First-principles data

tetragonal potassium monofluorocarbonate (P-421m) was studied in DFT (r2SCAN), where its volume of the conventional unit cell (Z = 2) equals 140.9 Å³.
orthorhombic In3Al2P2As3 (Imm2) was studied in DFT (r2SCAN), where its unit cell volume (20 atoms) equals 500.4 Å³.